Simulation summary

DFT-r2SCAN gives Sr2Pb3O8 in C2/m a total spin moment of 0.00 μB per formula unit.
rVV10 predicts that FeTe (iron telluride) in #225 (remark: not the ground state) has a M_tot of 2.89 μB per formula unit.
DFT-r2SCAN gives MnP-type zirconium monotelluride in #62 a magnetic moment of 0.00 μB/formula unit.
DFT-r2SCAN gives Ni₂GeS₃ in #9 a total spin moment of 0.00 μB per formula unit.
DFT-r2SCAN predicts that Ti₈NiIn₃B₁₂ in #147 has a magnetic moment of 0.00 μB/formula unit.
DFT-r2SCAN gives Cu2Sb-type MnAlGe in P4/nmm a total magnetic moment of 2.39 μB/formula unit.
r2SCAN+rVV10 gives AlSi3AsSe6 in R3m a net moment per formula unit of 0.00 μB.
DFT-r2SCAN gives Ba3MgTiWO9 in P63mc a net magnetic moment of 0.00 μB/formula unit.
DFT-r2SCAN predicts that RuReO₄ in #113 has a net magnetisation per formula unit of 0.00 μ_B.
DFT-r2SCAN gives LaGaO₃ (lanthanum gallate) in #63 a net magnetic moment of 0.00 μB per formula unit.
DFT-r2SCAN predicts that Cd₃CoFeCr₇S₁₆ in #186 has a magnetic moment of 0.00 μB per formula unit.
optB88-vdW predicts that ScTi₄Tl₅ in #123 has a total magnetic moment per formula unit of 0.00 μB.
DFT-r2SCAN gives RbUF4 in P21/m a total spin moment of 0.00 μB per formula unit.
r2SCAN+rVV10 predicts that Rb6OBr4 in R-3c has a net magnetic moment of 0.00 μB/formula unit.
DFT-r2SCAN predicts that Y2NiIr3 in R-3m has a magnetic moment of 0.00 μB/formula unit.
r2SCAN+rVV10 gives Tl2MnCl4 in I4/mmm a magnetic moment of 0.00 μB/formula unit.
DFT-HSE06 gives full-Heusler DyPd₂Pb (remark: other calculations of this phase find no net moment) a magnetic moment per formula unit of 5.02 μB.
DFT-PBEsol gives Li2Hg3 in P4/mbm a net magnetic moment of 0.00 μB/formula unit.
DFT-r2SCAN predicts that SrSnNbN₃ in #13 has a net magnetisation per formula unit of 0.00 μ_B.
DFT-r2SCAN predicts that GdBiO₃ in #148 has a magnetic moment of 0.00 μB/formula unit.
r2SCAN+rVV10 gives Ba₂MnCu₂ in #164 a net magnetic moment of 4.52 μB/formula unit.
DFT-r2SCAN gives HfTaN₃ in #73 a total magnetic moment of 0.00 μB/formula unit.
r2SCAN+rVV10 predicts that Mn₃Rh₃PdSn in #160 has a net moment of 13.97 μB/formula unit.
r2SCAN+U gives CuMg₉O₁₀ in #12 a magnetic moment of 0.00 μB/formula unit.
DFT-r2SCAN gives cubic Laves phase HfZn₂ a magnetic moment of 1.07 μB/formula unit.
DFT-r2SCAN predicts that YVB4 in Cmmm has a net moment of 0.00 μB/formula unit.
DFT-PBE gives CoCu in Pm-3m (remark: another spin order may be lower) a total magnetic moment of 1.51 μB/formula unit.
r2SCAN+D4 gives BiAu₃S₃ in #173 a magnetic moment per formula unit of 0.00 μB.
r2SCAN+rVV10 predicts that In₃N₂ in #156 has a magnetic moment of 0.00 μB per formula unit.
rev-vdW-DF2 gives Nb2Mn3Al in P63/mmc (remark: other calculations of this phase find no net moment) a magnetic moment per formula unit of 2.09 μB.
r2SCANh gives Y4Bi4AuInSn6O28 in P1 a total spin moment of 0.00 μB/formula unit.
DFT-r2SCAN predicts that ScCu₄Si in #216 has a total magnetic moment per formula unit of 0.00 μB.